Simulation summary

| Crystal | Symmetry | Functional | Unit-cell volume [Å³] | Number of formula units Z |
|---|---|---|---|---|
| Ni3P4O14 | P-1 | r2SCAN+U+rVV10 | 467.5 | 2 |